crystal & space group & system & functional & elastic stiffness constant C$_{33}$ [GPa] & elastic stiffness constant C$_{44}$ [GPa] & VRH Poisson's ratio \\
\hline
delafossite AgAlO2 & R-3m & at 6 GPa & r²SCAN & 572.7 & 11.77 & 0.360 \\